{"formula": "Sr2Au3Sn6", "sg": "P-62m", "xc": "r²SCAN", "volume-normalized absorption cross section of a small nanosphere in water (400–700 nm) [μm²/μm³]": 13, "volume-normalized absorption cross section of a small nanosphere in water (700–1350 nm) [μm²/μm³]": 4.5}
{"formula": "CaY4Au5", "sg": "P4/mmm", "xc": "r²SCAN", "volume-normalized absorption cross section of a small nanosphere in water (400–700 nm) [μm²/μm³]": 33, "volume-normalized absorption cross section of a small nanosphere in water (700–1350 nm) [μm²/μm³]": 5.6}
{"formula": "La6RuPdPt2", "sg": "R3", "xc": "r²SCAN", "volume-normalized absorption cross section of a small nanosphere in water (400–700 nm) [μm²/μm³]": 18, "volume-normalized absorption cross section of a small nanosphere in water (700–1350 nm) [μm²/μm³]": 5.9}
{"formula": "Zr8In2C3N3", "sg": "P-3m1", "xc": "r²SCAN", "volume-normalized absorption cross section of a small nanosphere in water (400–700 nm) [μm²/μm³]": 18, "volume-normalized absorption cross section of a small nanosphere in water (700–1350 nm) [μm²/μm³]": 5.0}
{"formula": "HfZr2Cu4Si4", "sg": "Immm", "xc": "r²SCAN", "volume-normalized absorption cross section of a small nanosphere in water (400–700 nm) [μm²/μm³]": 10, "volume-normalized absorption cross section of a small nanosphere in water (700–1350 nm) [μm²/μm³]": 5.4}
{"formula": "LaBi2", "sg": "Cmmm", "xc": "r2SCAN+rVV10", "volume-normalized absorption cross section of a small nanosphere in water (400–700 nm) [μm²/μm³]": 14, "volume-normalized absorption cross section of a small nanosphere in water (700–1350 nm) [μm²/μm³]": 5.3}
{"formula": "MgIr2Al2", "sg": "P4/mbm", "xc": "r²SCAN", "volume-normalized absorption cross section of a small nanosphere in water (400–700 nm) [μm²/μm³]": 17, "volume-normalized absorption cross section of a small nanosphere in water (700–1350 nm) [μm²/μm³]": 6.8}